Task: estimate the HSE06 result for C12H19N3O5 (C2).
Answer: computed least direct gap 4.86 eV and computed band gap with spin-orbit coupling 4.83 eV